Crystal; Symmetry; Case; Method; Result; experiment
tetragonal CoRu4Ga5; P4/mmm; -; r²SCAN; "energy above hull (E_hull) 35 meV atom⁻¹; cohesive energy (E_coh) 4.70 eV per atom; density of states at the Fermi energy 0.78 per eV per atom; bare electronic specific heat coefficient γ 18.5 mJ/(mol K²); crystallographic density D_x 10.24 g/cm³"; -
orthorhombic Ti6MoAl5; Cmmm; -; r²SCAN; "energy above hull (E_hull) 66 meV atom⁻¹; cohesive energy (E_coh) 4.67 eV per atom; density of states at the Fermi energy 0.79 per eV per atom; bare electronic specific heat coefficient γ 22.4 mJ/(mol K²); crystallographic density D_x 4.49 g/cm³"; -
cubic Sr3Pd20Si6; Fm-3m; -; r²SCAN; "energy above hull (E_hull) 0.0 meV atom⁻¹; cohesive energy (E_coh) 4.68 eV per atom; density of states at the Fermi energy 0.35 per eV per atom; bare electronic specific heat coefficient γ 24.1 mJ/(mol K²); crystallographic density D_x 9.03 g/cm³"; -
hexagonal LuCo3B2; P6/mmm; -; r²SCAN; "energy above hull (E_hull) 7 meV atom⁻¹; cohesive energy (E_coh) 5.59 eV per atom; density of states at the Fermi energy 0.35 per eV per atom; bare electronic specific heat coefficient γ 4.92 mJ/(mol K²); crystallographic density D_x 9.89 g/cm³"; Sommerfeld coefficient 12.42 mJ/(mol K²) (specific heat)
Y3Pd2Ge4; C2/m; -; r²SCAN; "energy above hull (E_hull) 20 meV atom⁻¹; cohesive energy (E_coh) 4.94 eV per atom; density of states at the Fermi energy 0.44 per eV per atom; bare electronic specific heat coefficient γ 9.45 mJ/(mol K²); crystallographic density D_x 6.88 g/cm³"; -
monoclinic Pt6AgB3; Cm; -; r²SCAN; "energy above hull (E_hull) 56 meV atom⁻¹; cohesive energy (E_coh) 5.75 eV per atom; density of states at the Fermi energy 0.32 per eV per atom; bare electronic specific heat coefficient γ 7.5 mJ/(mol K²); crystallographic density D_x 15.7 g/cm³; formation energy with SOC -0.166 eV per atom"; -
Hf2MoRu; P4/mmm; -; r²SCAN; "energy above hull (E_hull) 86 meV atom⁻¹; cohesive energy (E_coh) 6.57 eV per atom; density of states at the Fermi energy 0.73 per eV per atom; bare electronic specific heat coefficient γ 6.88 mJ/(mol K²); crystallographic density D_x 13.16 g/cm³; formation energy with SOC -0.416 eV per atom"; -
B11 TiAg; -; -1.6% strain applied along the [110] axis; PBEsol+DMFT; electronic specific heat coefficient 1.978 mJ/(mol K²); -